Formula; Space group; System; measured; Functional; CBM effective mass [m₀]
Bi1 Cs5 F2 O4; Amm2, #38; -; -; r²SCAN+rVV10; 1.00
Hf1 Pb1 Se4 Tl2; C2/c, #15; -; -; r²SCAN+rVV10; 0.31
Ba3 O14 P2 Te1 Zn3; P321, #150; -; -; DFT (r2SCAN); 0.54
Br5 Cl1 K2 Tc1; I4mm, #107; -; -; r²SCAN+rVV10; 1.70
Cl2 Pb1 S1 Sr1; P2/m, #10; using the SrCaSCl2 cell parameters; -; r²SCAN+rVV10; 0.53
Al2 Ga2 In1 P5; R3m, #160; -; -; DFT (r2SCAN); 0.39
Al1 Cu1 Hg2 Te4; Pmn2_1, #31; -; -; r²SCAN+rVV10; 0.07
TlPmGeS4; P21/m; -; -; r²SCAN+rVV10; 0.68
Cu1 Li2 S3 Se1 V1; Cm, #8; -; -; DFT (PBEsol); 1.93
Ac2 F1 N1 O1; P3m1, #156; -; -; DFT (r2SCAN); 0.35
Li2 Na2 O4 Tc1; C2/m, #12; -; -; DFT (r2SCAN); 33.00
Ag2 Ba1 Cl6 Ge1; R3, #146; -; -; DFT (PBEsol); 0.87
Er1 Li2 Se4 Sm1; P2/m, #10; -; -; DFT (r2SCAN); 0.48
O5 Si1 Y2; Pnma, #62; -; -; DFT (r2SCAN); 0.77
Hg1 S2 Zn1; Pmc2_1, #26; -; -; vdW-DF-C09; 0.09
Bi2 Br9 Rb3; P2_1/c, #14; -; -; r²SCAN+rVV10; 0.98
Hg1 Mg1 Se3 Te1 Zn2; Cm, #8; +3% (001) biaxial strain; -; hybrid DFT (HSE06); 0.13
Ir1 K1 Se2; R-3m, #166; -; -; hybrid DFT (HSE06); 0.33
SrAg2GeS3Se; P1; -; -; MS0; 0.27
Hg3 S1 Te2; P1, #1; -; -; DFT (PBEsol); 0.52
Au1 Cu1 Ga2 Se3 Te1; Cm, #8; -; -; HISS; 0.10
alpha-quartz SiO2; -; -; SiO2 (amorphous): electron mass 0.5 m_e (film, tunnelling effective mass, thermally grown thin oxide, Fowler-Nordheim tunnelling); vdW-DF-C09; 1.23
Cs4PbCd3Cl12; Im-3m; -; -; r²SCAN+rVV10; 0.79
Cs1 Ge1 O1 Rb1 S1 Se1; C2/m, #12; -; -; r²SCAN+rVV10; 0.43